compound & symmetry & functional & result \\
\hline
SrP2O6 (strontium metaphosphate) & #14 & r²SCAN & electron DOS mass m_de 0.53 m_0; effective DOS N_c (T = 300 K) 9.6e+18 cm^-3; energy of the next conduction band above the lowest one 0.31 eV; valence-band hole effective mass 20 m_0; hole DOS mass m_dh 15 m_0; effective density of states in the valence band at 300 K 1.4e+21 cm^-3 \\
Mg2FeSbO6 & #146 & r²SCAN+U & electron DOS mass m_de 5.9 m_0; effective DOS N_c (T = 300 K) 3.6e+20 cm^-3; energy distance to the next-lowest conduction band with the same spin orientation 0.09 eV; valence-band hole effective mass 5.6 m_0; hole DOS mass m_dh 7.6 m_0; effective density of states in the valence band at 300 K 5.2e+20 cm^-3 \\